## Ca2ZrTaO6 (Fm-3m)
PBEsol results
unit cell volume: 527.4 Å³
number of formula units Z: 4